compound; space group; case; method; result
SiSe2(010) (Ibam)/CuFeO2(01-12) (R-3m) heterostructure; -; -; r2SCAN+rVV10 with HSE06 band edges; "valence band offset E_v(SiSe2) − E_v(CuFeO2) -0.97 eV; conduction band offset E_c(SiSe2) − E_c(CuFeO2) -0.03 eV"
Cd4Al6O12Te; I-43m; at 600 K; r²SCAN; "cubic force at classical thermal amplitudes (% of harmonic) 22; four-phonon share of heat-carrying phonon scattering in per cent 14; percentage contribution of tunneling to thermal conductivity 14"
tritin tetroxide (Sn3O4); No. 14; uniaxial strain ε = +1% along [001]; r2SCAN+rVV10; lowest q = 0 optical phonon frequency ν_opt (minus sign if imaginary) 77.83 cm⁻¹
CsCdTlCl6; No. 149; biaxial ε_∥ = +1.5%, (0001) plane; optB88-vdW; calculated minimum direct band gap 2.365 eV
CsRb2TeF; No. 123; -; r2SCAN+rVV10; "energy above hull (E_hull) 14 meV atom⁻¹; cohesive energy 3.10 eV atom⁻¹; density ρ 4.29 g/cm^3; formation energy per atom including spin-orbit coupling -1.935 eV atom⁻¹"
AuZnGa; F-43m; -; r²SCAN; "small-sphere absorption in water over the 400–700 nm range 20 μm²/μm³; small-sphere absorption in water over the 700–1350 nm range 1.7 μm²/μm³"
Sb2SeS2; No. 62; n-type conduction; HSE06 + spin-orbit coupling; "300 K Seebeck coefficient when doped to 1e+18 carriers per cubic centimeter -501 uV/K; 300 K Seebeck coefficient when doped to 1e+19 carriers per cubic centimeter -310 uV/K; 300 K Seebeck coefficient when doped to 1e+20 carriers per cubic centimeter -163 uV/K; 300 K Seebeck coefficient when doped to 1e+21 carriers per cubic centimeter -43 uV/K"
MgCdZn2O4; Pm; -; r²SCAN; net magnetization 0.00 μB/atom